Q: What does r²SCAN give for ScZr2AlC (P4/mmm, no. 123)?
A: The bulk modulus is 131 GPa.

Q: What does PET-MAD-S 1.6 (machine-learned potential) give for Hf4PtZn (P4/mmm, no. 123)?
A: The bulk modulus is 120 GPa.

Q: What does GGA-PBEsol give for Li5NI2 (Immm)?
A: The bulk modulus is 25 GPa.

Task: estimate the GGA-PBEsol result for Ag2CdSiS3Te (Cm, no. 8).
Answer: bulk modulus 55 GPa